Calculated properties

| crystal | theory | remark | threshold shift [V] | added thickness [Å] | energy per cation from its crystalline oxide [eV] |
|---|---|---|---|---|---|
| a-SiO₂/mostly crystalline HfO₂ interface with a 50/50 Lu/Sc mixed-oxide layer | r2SCAN | a learned potential made the glass | -0.151 | 2.299 | 0.236 |
| a-SiO₂/mostly crystalline HfO₂ interface with a 75/25 Tl/La mixed-oxide layer | r2SCAN | a learned potential made the glass | -1.090 | 2.703 | -0.624 |